Simulation summary

HSE06 hybrid DFT run on amorphous 26.7Al₂O₃–48.2SiO₂–19.8MgO–5.3Y₂O₃ (mol%) (remark: a learned potential made the glass) finished: theoretical E_gap (incl. tail states) = 5.45 eV
r2SCAN+U run on CH₃CeO₇S in P4₃ finished: electron DOS mass mde = 45 m_e, effective density of states for electrons at T = 300 K = 7.5e+21 cm⁻³, energy offset of the next same-spin conduction band = 0.00 eV, absolute energy difference between the majority- and minority-spin conduction band edges = 0.74 eV, density of states effective mass of holes = 25 m_e, NV (300 K) = 3.1e+21 cm⁻³
r2SCAN meta-GGA run on SrAg₂Au₃ in Cmcm finished: 4d orbital population per Ag atom (occupied states) = 9.9, occupied Ag 4d band center relative to the Fermi level = -4.67 eV, 5d orbital population per Au atom (occupied states) = 9.8, occupied Au 5d band center relative to the Fermi level = -4.28 eV
r2SCAN+rVV10 run on C₂₀H₁₀La₂O₁₈ in P-1 finished: 2p orbital population per C atom (occupied states) = 2.4, occupied C 2p band center relative to the valence band maximum = -5.11 eV, 2p orbital population per O atom (occupied states) = 4.7, occupied O 2p band center relative to the valence band maximum = -3.33 eV